Task: estimate the r2SCAN result for LaIrIn (P6̄2m, #189).
Answer: bulk modulus B_0 102 GPa

Q: What does r2SCAN+rVV10 give for Fr4RbP4 (Cm)?
A: The volume is 36.6 Å³/atom.

Task: estimate the r2SCAN+rVV10 shifted to the HSE06 gap result for ZnIn₂TeS₃ (P2/m, #10).
Answer: calculated absorption onset relative to the band gap 0.27 eV, direct absorption onset at α = 10 μm⁻¹ 2.99 eV, α at 589 nm (direct transitions only) 1.5 per μm and ideal solar cell efficiency η (thickness L = 0.5 μm, direct absorption) 21.7 %

Q: What does r2SCAN give for Ta₂NbB₄ (Immm, #71)?
A: The elastic modulus c44 is 257 GPa, the elastic modulus c55 is 213 GPa and the elastic modulus c66 is 264 GPa.